{"compound": "Ga2Al3InP4As2", "space_group": "Cm, #8", "method": "GGA-PBEsol", "volume of the unit cell (24 atoms) [Å³]": 525.6}
{"compound": "Ag2Al2S3Te", "space_group": "C2, #5", "method": "HSE", "unit-cell volume [Å³]": 375.6, "number of formula units Z": 2}
{"compound": "AgTlSTe", "space_group": "I2_12_12_1, #24", "method": "r²SCAN", "volume of the conventional unit cell [Å³]": 480.6, "number of formula units Z": 4}
{"compound": "rock salt LiF", "method": "r2SCAN+D4", "unit cell volume [Å³]": 62.60, "number of atoms in the cell": 8}
{"compound": "Sc3HfZr2Ru3Ir3", "space_group": "Imm2, #44", "method": "r²SCAN", "cell volume V (24 atoms) [Å³]": 405.7}
{"compound": "Na6LiSc14As7S14", "space_group": "R-3, #148", "method": "r2SCAN+rVV10", "volume of the conventional unit cell (hexagonal axes) [Å³]": 2541, "number of atoms in the cell": 126}
{"compound": "Hf2ZrN4", "space_group": "I-42d, #122", "method": "r²SCAN", "conventional cell volume (28 atoms) [Å³]": 304.9}
{"compound": "Sc6Sn2N", "space_group": "Fm-3m, #225", "method": "LDA", "volume of the unit cell [Å³]": 676.4, "number of formula units Z": 4, "volume per atom [Å³]": 18.79}